Simulation summary

Q: What does r²SCAN give for VSi2N4 (P63/mmc) (remark: the magnetic order is undecided)?
A: The magnetic moment is 0.14 μB/atom.

Q: What does r²SCAN give for Ca2Ti2SnSiO10 (C2)?
A: The electron effective mass is 1.18 m_e.

Task: estimate the r²SCAN result for InB4PAs4 (I-4).
Answer: formation energy -0.02 eV/atom

Task: estimate the r²SCAN+U shifted to the HSE06 gap result for Mn2Fe3W(PO4)6 (R3).
Answer: calculated onset above band gap 0.22 eV, onset of direct absorption at 10 per μm 3.39 eV, direct absorption at 589 nm 0.68 per μm and efficiency of an ideal solar cell 0.5 μm thick by direct absorption 14.4 %

Task: estimate the r²SCAN result for the Cu-Ag compound Cu5Ag (Pmmm).
Answer: elastic constant (C11) 235 GPa, elastic constant (C12) 132 GPa, elastic constant (C13) 90.4 GPa, elastic constant (C22) 166 GPa, elastic constant (C23) 141 GPa and elastic constant (C33) 194 GPa

Task: estimate the r²SCAN result for GaAg3 (P-6m2).
Answer: resistivity from phonons at 300 K (in the basal plane) 7.129 μΩ cm, resistivity from phonons at 300 K (along c) 5.495 μΩ cm, electron-phonon coupling constant λ 0.353 and electrons' mean free path at 300 K 19.64 nm

Q: What does r²SCAN+rVV10 give for the rubidium cadmium plutonium sulfide RbCdPuS3 (P21/m)?
A: The energy above hull is 62 meV/atom, the cohesive energy is 4.02 eV/atom, the density is 5.16 g/cm³ and the formation energy with spin-orbit coupling is -1.487 eV/atom.

Q: What does r²SCAN give for the magnesium niobium sulfide MgNb2S4 (Pnnm)?
A: The vibrational free energy (50 K) is 50 meV/atom, the vibrational free energy (100 K) is 48 meV/atom, the vibrational free energy (200 K) is 39 meV/atom, the vibrational free energy (298 K) is 20 meV/atom, the vibrational free energy (600 K) is -77 meV/atom and the vibrational free energy (1000 K) is -264 meV/atom.

Task: estimate the r²SCAN+rVV10 result for NaInSnCl4 (P21/m).
Answer: calculated least direct gap 2.99 eV and calculated band gap with spin-orbit coupling 2.96 eV

Q: What does r²SCAN give for the (11-20) surface of Mg4CdS5 (P3m1) (ending in Mg4CdS5 over Mg4CdS5, from the bulk band edges)?
A: The surface electron affinity is 3.52 eV.

Q: What does r²SCAN+rVV10 give for C10H9BrClNO2 (P21)?
A: The electron effective mass is 4.20 m_e.

Task: estimate the HSE06 result for the Hf 4f7/2 core level of hafnium tantalum carbide HfTa5C5 (C2/m).
Answer: binding energy from the Fermi level 14.51 eV

Task: estimate the r²SCAN result for YbPd3B (Pm-3m).
Answer: calculated band gap 0.00 eV

Q: What does PBEsol+DMFT give for MnCo2Ge (Fm-3m)?
A: The largest lasting moment of a d shell in the paramagnet is 3.406 μB and the largest instantaneous moment of a d shell is 3.585 μB.

Q: What does r²SCAN give for the strontium palladium silicide Sr2Pd2Si (Fdd2)?
A: The plasma frequency is 1.11 eV, the rms Fermi velocity is 3.37 ×10⁵ m/s, the resistivity times mean free path is 149 ×10⁻¹⁶ Ω m², the lowest plasma frequency is 0.80 eV, the highest plasma frequency is 1.54 eV and the resistivity times mean free path along best axis is 93.0 ×10⁻¹⁶ Ω m².

Q: What does r²SCAN give for the Gd-Rh compound GdRh3 (R-3m)?
A: The bulk modulus is 176 GPa.

Q: What does HSE06 with spin–orbit coupling give for electrons in Ca5Si2N6 (C2/c)?
A: The Seebeck coefficient at 900 K (doping 1e+18 per cm³) is -563 μV/K, the Seebeck coefficient at 900 K (doping 1e+19 per cm³) is -368 μV/K, the Seebeck coefficient at 900 K (doping 1e+20 per cm³) is -193 μV/K and the Seebeck coefficient at 900 K (doping 1e+21 per cm³) is -87 μV/K.

Task: estimate the r²SCAN+U result for Li4FeZrO6 (C2).
Answer: volume 9.4 Å³/atom

Task: estimate the r²SCAN result for BaSrYNbO6 (F-43m).
Answer: electrons per atom (filled shells, Ba 5p) 5.9, band centre from the valence band top (filled shells, Ba 5p) -10.76 eV, electrons per atom (filled shells, Y 4d) 1.3, band centre from the valence band top (filled shells, Y 4d) -2.43 eV, electrons per atom (filled shells, Nb 4d) 2.5 and band centre from the valence band top (filled shells, Nb 4d) -3.36 eV

Task: estimate the HSE06 result for CsH5P2O8 (P-1) (+1.5% biaxial strain in the (100) plane).
Answer: calculated smallest direct gap 7.656 eV

Task: estimate the r²SCAN with HSE06 band edges result for antisite Se on the Ga sublattice in β-Ga2Se3 (Cc) (site 4a at 0.03 0.25 0.5).
Answer: transition level above valence band (-2/-3) 2.03 eV and transition level below conduction band (-2/-3) 0.08 eV

Q: What does r²SCAN give for the Y-Ag-Zn compound Y8Ag2Zn (C2/m)?
A: The states at the Fermi level is 0.71 per eV per atom.

Experimentally, P (plastic crystal phase) has a shear modulus of 1.8 GPa. Experimentally, P (white, I-43m) has a Young's modulus of 4.61 GPa and a Poisson's ratio of 0.335.
Task: estimate the optB88-vdW result for simple cubic P (remark: doubtful).
Answer: shear modulus (Hill average) 39.53 GPa, Young's modulus (Hill average) 105.5 GPa and Poisson's ratio (Hill average) 0.334

Q: What does r²SCAN give for the Ag-Pd-Ga-Al compound Ag4Pd2GaAl (P-6m2)?
A: The density is 8.929 g/cm³, the mean distance to the nearest neighbour is 2.661 Å, the lattice constant a is 4.322 Å, the lattice constant c is 8.518 Å and the mean distance from the Ag site to its 11 nearest neighbours is 2.866 Å.